Simulation summary

Q: What does r²SCAN give for Zn5GaAl2 (Immm)?
A: The calculated electronic band gap is 0.0 eV.

Q: What does HSE06 give for ScOF (Pmmn)?
A: The calculated electronic band gap is 6.5 eV.

Task: estimate the r²SCAN result for K3EuSb2O6 (P-3m1).
Answer: calculated electronic band gap 0.6 eV

Task: estimate the r2SCAN+rVV10 result for CsCdAs (P4/nmm).
Answer: calculated electronic band gap 0.5 eV

Q: What does HSE06 give for KAlP4O12 (C2/m)?
A: The calculated electronic band gap is 7.3 eV.

Task: estimate the HSE06 result for Cu2SnI4 (C2/m).
Answer: calculated electronic band gap 2.5 eV

Q: What does HSE12 give for a (10-11)-oriented Ta7V6 surface (R-3m) (8.6 Å slab)?
A: The calculated electronic band gap is 0.0 eV.

Q: What does HSE06 give for Hf5Pt2Cu3In3Pb2 (Cm)?
A: The calculated electronic band gap is 0.3 eV.

Q: What does HSE06 give for LuPbH (P-6m2)?
A: The calculated electronic band gap is 0.0 eV.

Task: estimate the PBEsol result for WPtAu (I4mm) (keeping the WPtNi lattice).
Answer: calculated electronic band gap 0.0 eV

Task: estimate the PBEsol result for Sr2Ag2PAs (P-6m2) (at 1 gigapascals).
Answer: calculated electronic band gap 0.0 eV

Q: What does HSE06 give for Pd2B (Pnnm) (biaxially strained by -2.4% in the (100) plane)?
A: The calculated electronic band gap is 0.0 eV.

Q: What does r²SCAN give for Nb4Rh5As5 (I-4)?
A: The calculated electronic band gap is 1.0 eV.

Task: estimate the HSE12s result for a (001)-oriented WCr surface (P4/nmm) (6.0 Å slab).
Answer: calculated electronic band gap 0.0 eV

Q: What does HSE06 give for CeTe3 (Cmcm)?
A: The calculated electronic band gap is 0.0 eV.

Q: What does HSE06 give for C12H16CoN2O6 (C2/c)?
A: The calculated electronic band gap is 4.1 eV.

Task: estimate the HSE06 result for Mn2PtSe6 (C2/m).
Answer: calculated electronic band gap 0.3 eV

Q: What does MN15 give for YMoN3 (Ama2) (biaxially strained by +1.5% in the (010) plane)?
A: The calculated electronic band gap is 3.7 eV.

Task: estimate the r2SCAN+rVV10 result for ordered Si0.5Ge0.5 (P3m1).
Answer: calculated electronic band gap 0.7 eV
Measurements on Si0.5Ge0.5 (alloy, amorphous) find an optical gap of 1.45 eV (film, hydrogenated a-Si,Ge:H, about 50 at.% Ge, glow discharge, Tauc plot).

Q: What does PBEsol+DMFT give for ZrMoS4 (Pmmn) (+1.2% uniaxial strain along [100])?
A: The calculated electronic band gap is 0.0 eV.

Q: What does r2SCAN+rVV10 give for Sr3Ge2O7 (I4/mmm)?
A: The calculated electronic band gap is 2.3 eV.

Q: What does r²SCAN give for Rh2IrZn (Cm)?
A: The calculated electronic band gap is 0.0 eV.

Q: What does mBEEF give for AmOCl (P4/nmm) (remark: doubtful)?
A: The calculated electronic band gap is 0.0 eV.

Q: What does r²SCAN give for Ta3NbW2 (P4/mmm)?
A: The calculated electronic band gap is 0.0 eV.